Simulation summary

| Formula | Symmetry | Method | Drude plasma energy ħΩ_p [eV] | rms band velocity at the Fermi level [×10⁵ m/s] | ρ0 × λ [×10⁻¹⁶ Ω m²] | Smallest intraband plasma frequency [eV] | Largest principal plasma frequency [eV] | Best-axis ρλ [×10⁻¹⁶ Ω m²] |
|---|---|---|---|---|---|---|---|---|
| Sc2Co2Si | C2/c | r²SCAN | 2.31 | 2.72 | 27.5 | 1.43 | 2.95 | 18.3 |
| ScPt2Si2 | P4/nmm | r²SCAN | 3.98 | 4.16 | 15.5 | 3.78 | 4.35 | 14.0 |